Computed values

HISS predicts that Ga$_3$AlNSb$_3$ (Pm, No. 6) has a unit-cell volume of 182.7 Å³ and a number of formula units Z of 1.
PET-OMAD-S (machine-learned potential) gives K$_2$AgBiI$_6$ (Fm-3m, No. 225) a unit-cell volume (40 atoms) of 1677 Å³.